Simulation summary

Task: estimate the r2SCAN+rVV10 result for the monoclinic Cu2GeS3 (010)/cubic CuCl (110) interface.
Answer: W_sep 0.77 J/m², shortest interfacial contact distance 2.18 Å and interfacial dipole energy 0.36 eV

Task: estimate the r2SCAN result for a (010) slab of Nb4B3C2 (Cmcm) (terminated by NbC over NbC and Nb).
Answer: mean in-plane tensile surface stress 3.0 N/m

Task: estimate the r2SCAN result for MnFe3Si8 (P4/mmm).
Answer: ε1 at 633 nm 18 and imaginary relative permittivity (2nk) at 633 nm 14

Task: estimate the r2SCAN result for Y2Hf2N3 (C2/m).
Answer: Bader volume averaged over Y sites 14.2 Å3, Bader volume averaged over Hf sites 17.7 Å3 and Bader volume averaged over N sites 14.0 Å3